DFT results

FePtO4 (space group Cmmm, #65) was studied in Meep, on r²SCAN+U, where its wire-grid extinction ratio at 365 nm equals 16.4 dB and its wire-grid transmittance at 365 nm equals 71 %.
spinel Ni3S4 was studied in Meep, on r²SCAN, where its wire-grid extinction ratio at 365 nm equals 20.6 dB and its wire-grid transmittance at 365 nm equals 64 %.
NiPtRhIrO6 (space group R3, #146) was studied in Meep, on r²SCAN+U with the gap of HSE06, where its wire-grid extinction ratio at 365 nm equals 32.7 dB and its wire-grid transmittance at 365 nm equals 64 %.
NaPb2LaSnSe5 (space group Cm, #8) was studied in Meep, on r²SCAN with the gap of HSE06, where its wire-grid extinction ratio at 365 nm equals 49.9 dB and its wire-grid transmittance at 365 nm equals 60 %.
Within Meep, on r²SCAN, SrRhGa4Si2 (space group P4/mmm, #123) is found to have a wire-grid extinction ratio at 365 nm of 33.3 dB and a wire-grid transmittance at 365 nm of 67 %.